DFT results

Within PBEsol, tetragonal K₃NiO₂ in P4₂/mnm is found to have a total magnetization of 1.00 μB per formula unit.

Within PBE, orthorhombic Eu₂CuS₃ in Cmcm is found to have a total magnetization of 13.00 μB per formula unit.